Simulation summary

Ta2Os3Si [P63/mmc] was studied in r²SCAN, where its total magnetic moment equals 0.00 μB/formula unit.